Simulation summary

1. Cs3Ta2OCl10 [I4/mmm]: r2SCAN+rVV10 net magnetic moment μ 0.06 μB/atom
2. PuS2Tl [R-3m]: r2SCAN+rVV10 net magnetic moment μ 0.00 μB/atom
3. La6Zr21C26 [Fm-3m]: DFT-r2SCAN net magnetic moment μ 0.00 μB/atom
4. Ti6ON [P-31c]: DFT-r2SCAN net magnetic moment μ 0.00 μB/atom